Compound, Symmetry, Method, Result
C11H13NO3, "P21, no. 4", r2SCAN+rVV10, principal component of the electric field gradient at the nitrogen site -2.83 ×10²¹ V/m²; (Vxx − Vyy)/Vzz at the N site 0.67; magnitude of the N quadrupole coupling constant 1.40 MHz; N NQR frequency ν_NQR (highest line) 1.29 MHz
LaCuAlGe2, "I-4m2, no. 119", r2SCAN, principal component of the electric field gradient at the germanium site 10.0 ×10²¹ V/m²; (Vxx − Vyy)/Vzz at the Ge site 0.12; magnitude of the Ge quadrupole coupling constant 47.5 MHz; Ge NQR frequency ν_NQR (highest line) 7.90 MHz
Ti3Fe4Ge4, "Immm, no. 71", r2SCAN, principal component of the electric field gradient at the iron site -2.37 ×10²¹ V/m²; (Vxx − Vyy)/Vzz at the Fe site 0.21
Ba2PdCuAl6, R-3m, r2SCAN, principal component of the electric field gradient at the aluminum site -2.61 ×10²¹ V/m²; (Vxx − Vyy)/Vzz at the Al site 0.53; magnitude of the Al quadrupole coupling constant 9.25 MHz; Al NQR frequency ν_NQR (highest line) 2.64 MHz
Sc4GeTe4, "C2/m, no. 12", r2SCAN+rVV10, principal component of the electric field gradient at the germanium site -0.35 ×10²¹ V/m²; (Vxx − Vyy)/Vzz at the Ge site 0.76; magnitude of the Ge quadrupole coupling constant 1.64 MHz; Ge NQR frequency ν_NQR (highest line) 0.260 MHz
Au4InBi, "Cmcm, no. 63", r2SCAN, principal component of the electric field gradient at the indium site 5.19 ×10²¹ V/m²; (Vxx − Vyy)/Vzz at the In site 0.30; magnitude of the In quadrupole coupling constant 96.8 MHz; In NQR frequency ν_NQR (highest line) 16.0 MHz; principal component of the electric field gradient at the bismuth site 9.78 ×10²¹ V/m²
Na4Sc3US8, "R-3m, no. 166", r2SCAN, principal component of the electric field gradient at the scandium site 0.70 ×10²¹ V/m²; (Vxx − Vyy)/Vzz at the Sc site 0.73; magnitude of the Sc quadrupole coupling constant 3.75 MHz; Sc NQR frequency ν_NQR (highest line) 0.758 MHz
YSc2Ga2, "P4/mbm, no. 127", r2SCAN, principal component of the electric field gradient at the gallium site 8.91 ×10²¹ V/m²; (Vxx − Vyy)/Vzz at the Ga site 0.55; magnitude of the Ga quadrupole coupling constant 36.8 MHz; Ga NQR frequency ν_NQR (highest line) 19.3 MHz